DFT results

We ran r2SCAN+rVV10 on monoclinic Na₂SrCeTe₄ (P2/m, monoclinic) and found that its electron mass (along b) is 10 m_e.
We ran r2SCAN+rVV10 on the (103) surface of HoZrSb (I4/mmm) (ending in Zr over Sb) and found that its work function is 3.66 eV.